{"compound": "ZrTiSi", "space_group": "Pnma", "method": "MACE-MPA-0 (machine-learned potential)", "unit-cell volume [Å³]": 210.3, "number of atoms in the cell": 12}
{"compound": "CrF5 (chromium pentafluoride)", "space_group": "C2/m", "method": "rev-vdW-DF2", "unit cell volume (48 atoms) [Å³]": 608.9}
{"compound": "MnFe2Co", "space_group": "F-43m", "method": "DFT-r2SCAN", "unit cell volume [Å³]": 191.7, "number of formula units Z": 4}
{"compound": "CaAg4Sn12", "space_group": "Im-3", "method": "DFT-r2SCAN", "volume of the conventional unit cell [Å³]": 904.7, "number of atoms in the cell": 34}
{"compound": "SrZn2InGa", "space_group": "Imm2", "method": "MACE-MPA-0 (machine-learned potential)", "conventional cell volume [Å³]": 227.5, "number of formula units Z": 2, "volume per atom [Å³]": 22.75}
{"compound": "Cs2S3 (dicesium trisulfide)", "space_group": "Cmc21", "method": "r2SCAN+rVV10", "volume of the conventional unit cell [Å³]": 669.6, "number of formula units Z": 4}
{"compound": "Rb2O2", "space_group": "Immm", "method": "DFT-r2SCAN", "volume of the conventional unit cell [Å³]": 176.8, "number of atoms in the cell": 8}
{"compound": "Ge3Sb4", "space_group": "P31c", "method": "SevenNet-l3i5 (machine-learned potential)", "unit cell volume (Z = 4) [Å³]": 891.8}
{"compound": "InZr2AsS2", "space_group": "P-3m1", "method": "DFT-r2SCAN", "unit cell volume (6 atoms) [Å³]": 139.3}
{"compound": "Sr6SbP2Cl3", "space_group": "C2/m", "method": "r2SCAN+rVV10", "cell volume V (Z = 2) [Å³]": 747.8}
{"compound": "CaLa2Ru", "space_group": "C2/m", "method": "DFT-PBEsol", "unit cell volume [Å³]": 483.0, "number of formula units Z": 4}
{"compound": "Ti (titanium)", "space_group": "Im-3m", "method": "DFT-PBE", "unit-cell volume (2 atoms) [Å³]": 34.34, "volume per atom [Å³]": 17.17}
{"compound": "AgCu8", "space_group": "I4/mmm", "method": "DFT-PBEsol", "volume of the unit cell (18 atoms) [Å³]": 215.6}
{"compound": "Ga2In2Te5Se", "space_group": "Cm", "method": "rVV10", "unit cell volume [Å³]": 644.8, "number of formula units Z": 2}
{"compound": "MoAl2", "space_group": "P6/mmm", "method": "MACE-MPA-0 (machine-learned potential)", "conventional cell volume (3 atoms) [Å³]": 45.08}
{"compound": "AgZn2InTe4", "space_group": "I-42m", "method": "HSE06+D3", "unit cell volume [Å³]": 477.6, "number of formula units Z": 2}
{"compound": "gamma-cuprous chloride", "method": "r2SCAN+rVV10", "cell volume (8 atoms) [Å³]": 150.9}
{"compound": "rock-salt indium(III) nitride", "method": "DFT (LDA)", "conventional cell volume (8 atoms) [Å³]": 97.65}
{"compound": "LiAg2Pb", "space_group": "Fm-3m", "method": "PET-MAD-S 1.6 (machine-learned potential)", "volume of the conventional unit cell (16 atoms) [Å³]": 313.5}
{"compound": "Ni5Mn4Al6Ge3O24", "space_group": "C2/m", "method": "DFT-r2SCAN", "cell volume V [Å³]": 840.0, "number of formula units Z": 2}
{"compound": "MgCdTe2", "space_group": "R3m", "method": "PET-MAD-S 1.6 (machine-learned potential)", "cell volume (hexagonal axes, 12 atoms) [Å³]": 413.0}
{"compound": "LiMgMn2S4", "space_group": "Pc", "method": "DFT-r2SCAN", "unit cell volume [Å³]": 341.8, "number of formula units Z": 2, "volume per atom [Å³]": 21.36}
{"compound": "SrCaNCl", "space_group": "P-3m1", "method": "r2SCAN+rVV10+SOC", "volume of the unit cell (Z = 2) [Å³]": 165.2}
{"compound": "Co24Ni5", "space_group": "I-43m", "method": "DFT-r2SCAN", "unit cell volume (58 atoms) [Å³]": 629.9}
{"compound": "InGa3P2Sb2", "space_group": "R3m", "method": "DFT (LDA)", "cell volume V (hexagonal axes, 24 atoms) [Å³]": 599.0}
{"compound": "InAsCrO6", "space_group": "P312", "method": "MACE-MPA-0 (machine-learned potential)", "unit cell volume [Å³]": 98.92, "number of formula units Z": 1, "volume per atom [Å³]": 10.99}
{"compound": "WMo3As8Te8", "space_group": "P3m1", "method": "vdW-DF3-opt2", "cell volume (20 atoms) [Å³]": 508.0, "volume per atom [Å³]": 25.40}
{"compound": "HgZn2Si3As6", "space_group": "Fdd2", "method": "DFT-r2SCAN", "volume of the conventional unit cell [Å³]": 2139, "number of atoms in the cell": 96}
{"compound": "Rb5Fe3Cl12", "space_group": "Fmm2", "method": "r2SCAN+U+rVV10", "conventional cell volume (80 atoms) [Å³]": 2320, "volume per atom [Å³]": 29.00}
{"compound": "Ta2Mo3Co3", "space_group": "Amm2", "method": "DFT-PBEsol", "volume of the conventional unit cell (Z = 2) [Å³]": 225.4}
{"compound": "In2AlN2As", "space_group": "P3m1", "method": "r2SCAN+SOC", "conventional cell volume (Z = 2) [Å³]": 209.7}
{"compound": "Ti2V2CN", "space_group": "I-4m2", "method": "PET-OMat-S (machine-learned potential)", "unit cell volume [Å³]": 146.9, "number of atoms in the cell": 12, "volume per atom [Å³]": 12.24}